First-principles data

Q: What does r²SCAN give for Y12Ni6Sn (Im-3) (remark: metallic, and in good metals electrons carry most of the heat)?
A: The bulk modulus divided by modulus of rigidity is 2.12, the longitudinal acoustic velocity is 4.22 km s⁻¹, the transverse sound velocity is 2.27 km s⁻¹, the mean sound velocity vm is 2.53 km s⁻¹, the θD is 260 K and the minimum phonon thermal conductivity is 0.58 W m⁻¹ K⁻¹.

Task: estimate the r²SCAN result for RbNdW2O8 (C2/c) (at 600 K).
Answer: cubic-to-harmonic force ratio in percent at classical thermal displacements 21, percent 4-phonon contribution to τ⁻¹ of heat-carrying phonons 12 and off-diagonal contribution to lattice thermal conductivity in percent 27

Q: What does rev-vdW-DF2 give for CsBi(CO3)2 (C2/c)?
A: The ρ is 4.92 g/cm^3 and the ΔE vs. competing phases is 16 meV per atom.

Q: What does r²SCAN give for MgNiIr2 (C2/m)?
A: The ρλ along the worst axis is 17.8 ×10⁻¹⁶ Ω m² and the spin polarization of the current is 15 %.

Task: estimate the r2SCAN+rVV10 result for ZnAl2O4(100) [Fd-3m] deposited on Cs2O(10-14) [R-3m].
Answer: shortest film–substrate distance 1.70 Å

Q: What does r2SCAN+rVV10 give for tetragonal Al2BiTe4 (P4/nnc, #126)?
A: The minimum Al–Te interatomic distance is 2.63 Å and the nearest-neighbour spacing d(Bi–Bi) is 3.16 Å.

Q: What does r²SCAN give for rhombohedral B6C (R-3m, #166)?
A: The Bader volume averaged over B sites is 6.7 Å³ and the Bader volume averaged over C sites is 14.0 Å³.

Q: What does r2SCAN+rVV10 give for orthorhombic TlKCsSb (Amm2, #38)?
A: The zz component of the Cs electric-field-gradient tensor in its principal axis system is 12.5 ×10²¹ V/m², the ηQ(Cs) is 0.50, the size of the Cs NMR quadrupolar coupling CQ is 1.04 MHz, the highest Cs NQR frequency is 0.217 MHz, the zz component of the K electric-field-gradient tensor in its principal axis system is 1.63 ×10²¹ V/m² and the ηQ(K) is 0.41.